First-principles data

Compound	Space group	System	Theory	Remark	Result	expt.
ThCr2Si2-type BaPd2As2	I4/mmm	-	DFT (r2SCAN)	-	ρ_calc 7.80 g/cc	-
ZnAs2	P41212	-	r²SCAN+rVV10	-	ρ_calc 5.18 g/cc; energy above the convex hull of competing phases -68 meV per atom; cohesive energy per atom 2.80 eV/atom	ZnAs2 (orthorhombic): density = 5.08 g/cm³
triclinic NaAgNb4Br4F24	P-1, #2	-	rev-vdW-DF2	-	ρ_calc 3.55 g/cc; energy above the convex hull of competing phases 32 meV per atom	-
orthorhombic barium calcium mercury telluride (BaCaHgTe3)	Cmcm, #63	-	r²SCAN+rVV10	-	ρ_calc 6.19 g/cc; energy above the convex hull of competing phases 16 meV per atom; cohesive energy per atom 3.50 eV/atom	-
hexagonal zirconium aluminum boride (Zr4Al5B3)	P-6m2, #187	-	DFT (r2SCAN)	-	ρ_calc 4.841 g/cc; average nearest-neighbour interatomic distance 2.369 Å; a-axis length 7.591 Å; c-axis lattice parameter 3.659 Å; B–neighbour distance averaged over the 3 closest atoms 2.142 Å; Al–neighbour distance averaged over the 3 closest atoms 2.226 Å	-
rhombohedral cerium protactinium carbide (CePaC2)	R-3m, #166	-	hybrid DFT (HSE06)	-	ρ_calc 9.27 g/cc	-
trigonal ordered Hg0.5Cd0.5Se	P3m1, #156	-	DFT (r2SCAN)	-	ρ_calc 6.665 g/cc; average nearest-neighbour interatomic distance 2.668 Å; a-axis length 4.361 Å; c-axis lattice parameter 21.37 Å; average nearest-neighbor distance at the 4-coordinate Hg site 2.678 Å	-
monoclinic lithium chromium vanadium oxide (Li3CrV2O6)	C2/m, #12	-	r²SCAN+U	-	ρ_calc 4.22 g/cc; energy above the convex hull of competing phases 2 meV per atom	-
a-Ta48Ti31Ni21	-	-	DFT (r2SCAN)	a learned potential made the glass	volumetric mass density 11.582 g/cc; mean coordination 12.54; avg. bond length 2.864 Å; formation energy relative to the pure elements -0.007 eV/atom	-
RhAu3Sb2	P2/m	-	r²SCAN+rVV10	-	ρ_calc 13.10 g/cc; energy above the convex hull of competing phases 53 meV per atom; cohesive energy per atom 4.01 eV/atom; Fermi-level density of states 0.27 per eV per atom	-
melt-quenched amorphous Se60Si25Te15	-	-	r²SCAN+rVV10	a learned potential made the glass	density d 3.83 g/cc	-
melt-quenched amorphous Ge36Se31Sb18Si15	-	-	r²SCAN+rVV10	a learned potential made the glass	density d 4.69 g/cc	-
hexagonal NiSiO3	P-62m, #189	no spin	r²SCAN+U+rVV10	-	ρ_calc 3.49 g/cc	-
trigonal cobalt tantalum oxide (Co4Ta2O9)	P-3c1, #165	-	DFT (r2SCAN)	-	ρ_calc 7.60 g/cc; energy above the convex hull of competing phases 56 meV per atom; cohesive energy per atom 6.06 eV/atom	-
melt-quenched amorphous ZrO2-Ta2O5-SiO2-Nb2O5 (molar ratio 68.3:16.2:12:3.6)	-	-	r²SCAN+rVV10	a learned potential made the glass	density d 5.80 g/cc	-
melt-quenched amorphous MgO-Al2O3-SiO2 (molar ratio 47.3:21.2:31.5)	-	-	r²SCAN+rVV10	a learned potential made the glass	volumetric mass density 2.908 g/cc; elastic modulus 115.833 GPa; average cation coordination 4.527; avg. bond length 1.859 Å; formation energy relative to the pure elements -3.072 eV/atom	-
tetragonal Pa-Zr-Os compound PaZrOs	I4mm, #107	-	DFT (r2SCAN)	-	ρ_calc 13.73 g/cc; energy above the convex hull of competing phases 246 meV per atom; cohesive energy per atom 6.90 eV/atom; Fermi-level density of states 0.99 per eV per atom	-
melt-quenched amorphous Se49As38Ge13	-	-	r²SCAN+rVV10	a learned potential made the glass	density d 4.42 g/cc	-
orthorhombic neodymium chromium oxide (NdCrO3)	Pnma, #62	-	hybrid DFT (HSE06)	-	ρ_calc 7.08 g/cc; energy above the convex hull of competing phases -99 meV per atom	density = 7.088 g/cm³ (perovskite, from unit-cell volume)
orthorhombic Ba2Sb2Te5	Pnma, #62	-	DFT (r2SCAN)	-	ρ_calc 5.80 g/cc; energy above the convex hull of competing phases 29 meV per atom; cohesive energy per atom 3.26 eV/atom	-
cubic Ti-Sn compound Ti3Sn	Pm-3m, #221	-	r²SCAN+rVV10	-	ρ_calc 5.97 g/cc; energy above the convex hull of competing phases 41 meV per atom; cohesive energy per atom 4.88 eV/atom; Fermi-level density of states 0.85 per eV per atom	Ti3Sn (P63/mmc): density = 6 g/cm³
rhombohedral yttrium indium nitride (Y2In3N5)	R3m, #160	-	DFT (r2SCAN)	-	ρ_calc 6.39 g/cc; energy above the convex hull of competing phases 68 meV per atom; cohesive energy per atom 4.71 eV/atom; Fermi-level density of states 0.14 per eV per atom	-
monoclinic La-Ir-Zn compound La2IrZn	P21/m, #11	-	DFT (r2SCAN)	elastically unstable	ρ_calc 8.69 g/cc	-
tetragonal silver oxide (Ag4O3)	I41/amd, #141	-	DFT (r2SCAN)	-	ρ_calc 7.07 g/cc; energy above the convex hull of competing phases 18 meV per atom; cohesive energy per atom 2.98 eV/atom	-